DFT results

cubic trititanium aluminide (Ti3Al) [Pm-3n] / PET-MAD-S 1.6 (machine-learned potential) / unit cell volume (Z = 2) 132.9 Å³